Simulation summary

[r2SCAN meta-GGA] MgRhZn4 [F-43m, no. 216]: reflectance dip wavelength = 660 nm, dip reflectance = 40 %
[r2SCAN meta-GGA] TbMgSn [I4/mmm, no. 139]: reflectance dip wavelength = 460 nm, dip reflectance = 42 %
[r2SCAN meta-GGA] SrIrGe [P2_13, no. 198]: reflectance dip wavelength = 460 nm, dip reflectance = 47 %
[r2SCAN meta-GGA] ZrNb4Ru5 [P4/mmm]: reflectance dip wavelength = 690 nm, dip reflectance = 49 %
[r2SCAN meta-GGA] Sc3RuIn [Fmmm, no. 69]: reflectance dip wavelength = 470 nm, dip reflectance = 48 %
[r2SCAN meta-GGA] La3Y2TaN6 [C2/m, no. 12]: reflectance dip wavelength = 690 nm, dip reflectance = 9 %
[r²SCAN+rVV10] SrY2Se3 [P-3m1, no. 164]: reflectance dip wavelength = 440 nm, dip reflectance = 6 %
[r²SCAN+rVV10] Sn4SbSeS2 [P2/m]: reflectance dip wavelength = 480 nm, dip reflectance = 61 %